* Al2 Ba2 O5 (space group P4/mmm), on the lattice of Ba2Sc2O5: PBEsol computed lowest direct bandgap 1.376 eV